Calculated properties

In3AlGaAsSb4 (space group Cm)
functional: PBE
unit cell volume: 645.8 Å³
number of formula units Z: 2

Zr₂TiSn₂Se₁₀ (space group P3m1, #156)
functional: rev-vdW-DF2
unit cell volume: 374.1 Å³
number of atoms in the cell: 15

alpha-cristobalite silicon(IV) oxide (space group P4₁2₁2, #92)
functional: MACE-MPA-0 (machine-learned potential)
unit cell volume: 186.1 Å³
number of atoms in the cell: 12

TaInSe2 (space group P-6m2)
functional: PBE
unit cell volume: 98.17 Å³
number of formula units Z: 1

Sr₂PtCu (space group R3m, #160)
functional: HSE06
unit cell volume (hexagonal axes, 12 atoms): 392.8 Å³
volume per atom: 32.73 Å³

BaSnS2 (space group P21/c)
functional: r2SCAN+rVV10
conventional cell volume: 467.7 Å³
number of formula units Z: 4
volume per atom: 29.23 Å³

TaNb2Si6 (space group C222)
functional: r²SCAN
conventional cell volume: 261.0 Å³
number of formula units Z: 2
volume per atom: 14.50 Å³

TaSi₃C₂Ge₂ (space group P3m1, #156)
functional: r²SCAN
unit-cell volume (8 atoms): 120.4 Å³
volume per atom: 15.05 Å³

C₃H₁₂InN (space group R3m, #160)
functional: SevenNet-0+D3(BJ) (machine-learned potential)
remark: doubtful: it relaxed to a cell whose proportions differ from the given one's by over 8%
volume of the conventional unit cell (hexagonal axes): 582.7 Å³
number of atoms in the cell: 51

Mn₂RhSi (space group I4̄m2, #119)
functional: r²SCAN
unit-cell volume: 105.4 Å³
number of formula units Z: 2

CdSc2O4 (space group R3m)
functional: MACE-MPA-0 (machine-learned potential)
unit-cell volume (hexagonal axes): 582.4 Å³
number of atoms in the cell: 42

La₃TiO₆ (space group P1̄, #2)
functional: r2SCAN+U
cell volume: 880.8 Å³
number of formula units Z: 6

K₂SiBr₆ (space group I4/m, #87)
functional: HSE06
volume of the unit cell (18 atoms): 567.8 Å³

CsLiZnO₂ (space group I4̄m2, #119)
functional: r²SCAN
volume of the conventional unit cell: 151.9 Å³
number of atoms in the cell: 10
volume per atom: 15.19 Å³

rock-salt ytterbium(II) sulfide
functional: AM05
unit cell volume: 163.8 Å³
number of formula units Z: 4

Pd₃Pb₂S₂ (space group Pmna, #53)
functional: PBE
conventional cell volume (Z = 2): 300.7 Å³

KPCO (space group R3m, #160)
functional: LDA
conventional cell volume (hexagonal axes, Z = 3): 283.7 Å³
volume per atom: 23.64 Å³

chalcopyrite AGS (space group I4̄2d, #122)
functional: r2SCAN+rVV10
conventional cell volume (Z = 4): 339.4 Å³
volume per atom: 21.21 Å³

Zn₂PbTe₄ (space group I4̄2m, #121)
functional: r²SCAN
cell volume V: 456.9 Å³
number of formula units Z: 2

Ru₁₂Al₂In (space group I4/m, #87)
functional: PBEsol
volume of the unit cell (30 atoms): 415.8 Å³

Ge₃C (space group P3̄m1, #164)
functional: PET-OMAD-S (machine-learned potential)
volume of the unit cell (Z = 2): 135.4 Å³
volume per atom: 16.93 Å³

Ga8Se7S (space group Pm)
functional: LDA
volume of the unit cell: 372.9 Å³
number of formula units Z: 1
volume per atom: 23.31 Å³

NaPbIrH₆ (space group P3m1, #156)
functional: TM
cell volume V: 98.71 Å³
number of formula units Z: 1

Mn2SeSO8 (space group Amm2)
functional: r²SCAN
cell volume (24 atoms): 301.5 Å³
volume per atom: 12.56 Å³

ZrSnSe₂Te₂ (space group P3m1, #156)
functional: LDA
cell volume: 159.9 Å³
number of atoms in the cell: 6

LiCuO2 (space group C2/c)
functional: r2SCAN+U
unit-cell volume: 1458 Å³
number of formula units Z: 40

ordered Hf₀.₅Ti₀.₅O₂ (space group P2/c, #13)
functional: r²SCAN
unit cell volume: 125.6 Å³
number of atoms in the cell: 12

C₄Se₆ (space group P2₁/c, #14)
functional: rVV10
unit cell volume: 445.0 Å³
number of formula units Z: 2
volume per atom: 22.25 Å³

C₁₈H₁₀Cl₂O₂S₂ (space group P1̄, #2)
functional: HSE06+D3
volume of the unit cell (Z = 1): 391.4 Å³

Sc₂AgGa₃ (space group Pmm2, #25)
functional: r²SCAN
volume of the unit cell: 107.9 Å³
number of formula units Z: 1

YPaO₄ (space group I4₁/amd, #141)
functional: r²SCAN
unit cell volume (24 atoms): 308.6 Å³

SrSnF6 (space group P312)
functional: PET-MAD-S 1.6 (machine-learned potential)
volume of the conventional unit cell (Z = 1): 136.9 Å³